formula	symmetry	method	result
ordered Mg₂.₅Zn₀.₅N₂	#59	DFT (r2SCAN)	dE_g/dP 34.9 meV/GPa; computed volumetric deformation potential of the energy gap -4.27 eV; computed V(∂Eg^dir/∂V) -4.67 eV; bulk modulus B 122 GPa
ordered Na₂Se₀.₅S₀.₅	#141	r2SCAN+SOC	spin-orbit split-off energy 0.22 eV; valence-band spin-splitting energy 0.00 meV; valence-band spin-splitting constant 0.00 eV Å; conduction-band spin splitting 0.00 meV; CB spin-splitting coefficient α 0.00 eV Å